Computed values

Compound & Space group & Functional & Remark & net spin moment [μ_B/atom] \\
\hline
CaNa$_2$Tl & P4mm, #99 & r²SCAN+rVV10 & - & 0.00 \\
caesium tetrachloromercurate & I4/mmm, #139 & HSE06 hybrid DFT & - & 0.00 \\
Al$_2$GdLuO$_6$ & Pmn2$_1$, #31 & r2SCAN meta-GGA & the magnetic order is undecided & 0.70 \\
CaRhSi$_2$ & Cmcm, #63 & r2SCAN meta-GGA & - & 0.00 \\
BaMoNiO$_6$Sr & F-43m, #216 & r2SCAN meta-GGA & - & 0.00 \\
Cd$_2$CuInSe$_4$ & I-42m, #121 & r2SCAN meta-GGA & - & 0.00 \\
niobium oxydiiodide & C2, #5 & rev-vdW-DF2 & - & 0.00 \\
B$_2$Be$_2$Ti & P-3m1, #164 & r2SCAN meta-GGA & - & 0.00 \\
BeGd$_2$O$_4$ & Pnma, #62 & r2SCAN meta-GGA & - & 0.00 \\
beta-bismuth orthoniobate & - & r2SCAN meta-GGA & - & 0.00 \\
caesium zinc phosphate & P-3, #147 & r2SCAN meta-GGA & - & 0.00 \\
ordered Hf$_{0.5}$Zr$_{0.5}$ & P-6m2, #187 & r2SCAN meta-GGA & - & 0.00 \\